Hf2Pd3Au4 (C2/m) (+2.4% uniaxial strain along [010], other dimensions held) was studied in hybrid DFT (HSE06), where its D(E) averaged from about 0.2 eV below to about 0.2 eV above EF equals 0.259 states/eV per atom, its E_strain equals 6.806 meV/atom and its axial stress under uniaxial loading (tensile positive) equals 5.093 GPa.